Simulation summary

r²SCAN with HSE06 band edges run on monoclinic LuBiO3 (lutetium bismuth oxide) (C2/c), Sn_Bi finished: zero phonon line (electron capture at charge 0) = 2.05 eV, relaxation energy (electron capture at charge 0) = 1.26 eV, mean phonon energy (electron capture at charge 0) = 45 meV, lower bound on the Huang Rhys factor (electron capture at charge 0) = 27.8, classical barrier to nonradiative capture (electron capture at charge 0) = 0.12 eV, emission peak if radiative (electron capture at charge 0) = 0.79 eV
DFT-r2SCAN run on rhombohedral La-Pd-Ag compound La3Pd7Ag2 (R-3m) finished: shear modulus = 29.3 GPa, Young's modulus = 81.0 GPa, Poisson ratio = 0.38, density = 9.68 g/cm³, hydrostatic bulk modulus = 115 GPa, universal anisotropy index = 1.4